Computed values

We ran HSE06 hybrid DFT on the (100) facet of Mn-Fe compound MnFe8 in I4/mmm, tetragonal (t_film = 8.4 Å) and found that its calculated energy gap is 0.00 eV.
We ran r2SCAN meta-GGA on the hafnium platinum aluminum germanide Hf3PtAl3Ge2 in P-62m, hexagonal and found that its ΔH_f is -0.70 eV per atom.